First-principles data

DFT-r2SCAN run on BaMg4Ge2 (P42/mnm) finished: mean Bader effective charge QB of Ba = 1.19 e, mean Bader effective charge QB of Mg = 1.13 e, mean Bader effective charge QB of Ge = -2.85 e
DD-RSH-CAM run on rhombohedral BaTiO3, Ni_Ba defect finished: trap level Et − Ev (2+/+) = 0.96 eV, trap depth Ec − Et (2+/+) = 4.26 eV, trap level Et − Ev (+/0) = 1.15 eV, trap depth Ec − Et (+/0) = 4.07 eV, trap level Et − Ev (0/-) = 4.90 eV, trap depth Ec − Et (0/-) = 0.32 eV
DFT-r2SCAN run on Mg3Ir (P63/mmc) finished: wavelength of the reflectance dip = 660 nm, reflectivity at the bottom of the spectral dip = 54 %
DFT-r2SCAN run on Ti3SnO (Cmcm) finished: imaginary part of the interband dielectric function at 0.5 eV = 63, imaginary part of the interband dielectric function at 0.75 eV = 41, imaginary part of the interband dielectric function at 1 eV = 34, imaginary part of the interband dielectric function at 1.25 eV = 32, imaginary part of the interband dielectric function at 1.5 eV = 27, imaginary part of the interband dielectric function at 2 eV = 19
DFT-r2SCAN run on AcOs2Si2 (I4/mmm) finished: average Bader volume of Ac = 23.0 Å^3, average Bader volume of Os = 22.2 Å^3, average Bader volume of Si = 13.9 Å^3
DFT-r2SCAN run on TaCoRuIr (Pmmm) finished: compression modulus = 270 GPa
r²SCAN with HSE06 band edges run on monoclinic NaSbS2, Te_Sb defect finished: trap level Et − Ev (+/-) = 0.56 eV, trap depth Ec − Et (+/-) = 1.01 eV
DFT-r2SCAN run on CaPtAu2 (P4/mmm) finished: imaginary part of the interband dielectric function at 0.5 eV = 45, imaginary part of the interband dielectric function at 0.75 eV = 49, imaginary part of the interband dielectric function at 1 eV = 46, imaginary part of the interband dielectric function at 1.25 eV = 38, imaginary part of the interband dielectric function at 1.5 eV = 31, imaginary part of the interband dielectric function at 2 eV = 16
DFT-HSE06 run on Mg3MnTe4 (P-4m2) finished: calculated band gap = 3.3 eV
r²SCAN with HSE06 band edges run on YSi on GaSb(001) (remark: this method failed a lab check: a barrier's change between two contacts on one III–V crystal; this method failed a lab check: a barrier's change between two nitrides or other such compounds on Si or Ge) finished: Schottky barrier to the conduction band = 0.22 eV, Schottky barrier to the valence band = 0.32 eV
r²SCAN+rVV10 run on AuAlS2 (Cmme) finished: ΔEf = -0.7 eV per atom
PBE0 run on alpha-ThSi2-type LaSi2 finished: ΔEf = -0.7 eV per atom; vs lab value: formation enthalpy -0.633 eV/atom (298 K)
DFT-HSE06 run on Cd2HgZn3Te6 (P31m) finished: CBM effective mass = 0.10 m_0
DFT-r2SCAN run on AgCrHfS4 (Imma) (remark: without LO-TO splitting) finished: highest phonon wavenumber at q = 0 (without LO–TO splitting) = 381 cm^-1
r²SCAN+SOC run on Li7Sn2 (Cmmm) (remark: The undoped crystal's own electrons and holes change the coefficient by 10 μV/K or more up to 10²⁰ per cm³ at 300 K, up to 10²¹ at 600 K and up to 10²¹ at 900 K, and the second set's often at heavier doping and lower temperature too. Those values, of which some even have their sign reversed, hang on the overlap, and on giving electrons and holes the same relaxation time. r2SCAN can close a real gap. HSE06 gives these bands no gap) finished: intrinsic c-axis conductivity normalised by the relaxation time τ at 300 K = 240 ×10¹⁸ per Ω m s, intrinsic c-axis conductivity normalised by the relaxation time τ at 600 K = 240 ×10¹⁸ per Ω m s, intrinsic c-axis conductivity normalised by the relaxation time τ at 900 K = 240 ×10¹⁸ per Ω m s
r²SCAN+rVV10 run on Rb2LiNpCl6 (Fm-3m) finished: first-neighbor distance r(Li–Cl) = 2.51 angstrom, first-neighbor distance r(Np–Cl) = 2.71 angstrom, first-neighbor distance r(Rb–Cl) = 3.69 angstrom